Calculated properties

When Nb3Al3C (Fd-3m) is calculated with DFT-r2SCAN, the ΔE_hull is 36 meV atom⁻¹, the cohesive energy Ec is 5.89 eV per atom, the electronic density of states at the Fermi level N(EF) is 0.39 per eV per atom, the band value of the electronic specific heat coefficient is 6.44 mJ/(mol K²) and the calculated density is 6.01 g/cc.
When Fe2Ru9Zn (P4/mmm) is calculated with PBEsol+DMFT, the electronic specific-heat coefficient γ is 51.22 mJ/(mol K²).